DFT results

Task: estimate the r²SCAN result for HfTaMoIr (space group F-43m, cubic).
Answer: imaginary part of the interband dielectric function at 0.5 eV 36, imaginary part of the interband dielectric function at 0.75 eV 32, imaginary part of the interband dielectric function at 1 eV 36, imaginary part of the interband dielectric function at 1.25 eV 27, imaginary part of the interband dielectric function at 1.5 eV 28 and imaginary part of the interband dielectric function at 2 eV 28

Q: What does r²SCAN give for PtInBi (space group F-43m, cubic)?
A: The imaginary part of the interband dielectric function at 0.5 eV is 31, the imaginary part of the interband dielectric function at 0.75 eV is 36, the imaginary part of the interband dielectric function at 1 eV is 34, the imaginary part of the interband dielectric function at 1.25 eV is 27, the imaginary part of the interband dielectric function at 1.5 eV is 21 and the imaginary part of the interband dielectric function at 2 eV is 22.

Q: What does r²SCAN give for AgBi2F11 (space group Ibam, orthorhombic)?
A: The imaginary part of the interband dielectric function at 0.5 eV is 4.1, the imaginary part of the interband dielectric function at 0.75 eV is 3.7, the imaginary part of the interband dielectric function at 1 eV is 4.3, the imaginary part of the interband dielectric function at 1.25 eV is 4.0, the imaginary part of the interband dielectric function at 1.5 eV is 3.1 and the imaginary part of the interband dielectric function at 2 eV is 2.8.

Q: What does r²SCAN give for Ba3PtAu (space group C2/m, monoclinic)?
A: The imaginary part of the interband dielectric function at 0.5 eV is 38, the imaginary part of the interband dielectric function at 0.75 eV is 41, the imaginary part of the interband dielectric function at 1 eV is 26, the imaginary part of the interband dielectric function at 1.25 eV is 17, the imaginary part of the interband dielectric function at 1.5 eV is 11 and the imaginary part of the interband dielectric function at 2 eV is 6.5.